Crystal  Symmetry  Functional  Result
TiRuAl  P-62m  MS-PBEl  unit-cell volume (9 atoms) 136.1 Å³
Y3IrCuNiAl3  P-6  OFR2  unit-cell volume 167.2 Å³; number of atoms in the cell 9; volume per atom 18.58 Å³
TiO(SO4)  Cmcm  r²SCAN+D4  cell volume (28 atoms) 386.7 Å³; volume per atom 13.81 Å³
Ti4AlSi3  I4/mmm  PET-MAD-S 1.6 (machine-learned potential)  cell volume 235.6 Å³; number of atoms in the cell 16
IrCuAl2  Cmme  DFT-r2SCAN  cell volume V 212.6 Å³; number of atoms in the cell 16
Nd2PdAu2  C2/m  DFT-r2SCAN  cell volume 472.4 Å³; number of formula units Z 4
AlBNP  Pmc2_1  DFT-r2SCAN  cell volume V (Z = 2) 92.44 Å³
HgZn3S4  R3m  DFT-r2SCAN  unit cell volume (hexagonal axes, 24 atoms) 504.9 Å³
Ca2AlF7  Pnma  DFT-r2SCAN  unit cell volume 510.8 Å³; number of atoms in the cell 40; volume per atom 12.77 Å³
BaRhAl6  P4/mmm  DFT-r2SCAN  cell volume V 163.7 Å³; number of atoms in the cell 8
TiRuRhAl  P4mm  DFT-r2SCAN  volume of the conventional unit cell 55.74 Å³; number of formula units Z 1
WMo  Cmm2  EAM (force field)  volume of the conventional unit cell (16 atoms) 252.6 Å³
DyCuGe  P63mc  BLYP  unit cell volume 120.7 Å³; number of formula units Z 2
As2S2Se  Immm  PET-OMat-S (machine-learned potential)  unit-cell volume (10 atoms) 225.1 Å³
SrCaO2  I4_1/amd  PET-OMat-S (machine-learned potential)  volume of the unit cell 254.9 Å³; number of formula units Z 4
alpha-calcium difluoride  -  DFT-PBE  cell volume (12 atoms) 167.8 Å³
BaSb2Fe2O7  R32  PBE+U  cell volume V (hexagonal axes, Z = 3) 691.2 Å³
Ba2SrAl2SnO9  P-3m1  DFT-PBEsol  cell volume V 184.1 Å³; number of formula units Z 1
K12SiTe3F10  R-3m  DFT-HSE06  cell volume V (hexagonal axes) 1831 Å³; number of formula units Z 3; volume per atom 23.48 Å³
La3Rh4Ga2Si2  Immm  DFT-r2SCAN  unit cell volume (22 atoms) 443.1 Å³
Na2Hg2GeSn  P-6m2  PBEsol+SOC  cell volume 137.2 Å³; number of formula units Z 1
C4H4N2OS  P2_1/c  r²SCAN+rVV10  volume of the conventional unit cell 505.9 Å³; number of atoms in the cell 48; volume per atom 10.54 Å³
KAgHgBr4  P21/m  r²SCAN+rVV10  conventional cell volume (Z = 2) 425.9 Å³
φ-AgIn2  -  HISS  volume of the unit cell 269.1 Å³; number of formula units Z 4